Simulation summary

Task: estimate the r²SCAN result for cesium pentaborate (CsB<sub>5</sub>O<sub>8</sub>) [Pnma, orthorhombic].
Answer: energy above the convex hull 6 meV atom⁻¹, E<sub>coh</sub> per atom 6.47 eV per atom and ρ<sub>calc</sub> 3.27 g/cm^3

Q: What does r²SCAN+U give for CsCeTa<sub>2</sub>O<sub>7</sub> [P4/mmm, tetragonal]?
A: The energy above the convex hull is 15 meV atom⁻¹ and the ρ<sub>calc</sub> is 7.19 g/cm^3.

Task: estimate the r²SCAN result for BaRuF<sub>6</sub> [P-1, triclinic].
Answer: energy above the convex hull 0.0 meV atom⁻¹, E<sub>coh</sub> per atom 4.62 eV per atom and ρ<sub>calc</sub> 5.14 g/cm^3

Q: What does r²SCAN give for Li4Ra3P4 [Immm]?
A: The energy above the convex hull is 16 meV atom⁻¹, the E<sub>coh</sub> per atom is 3.14 eV per atom, the ρ<sub>calc</sub> is 5.13 g/cm^3 and the heat of formation with spin-orbit effects included is -0.940 eV per atom.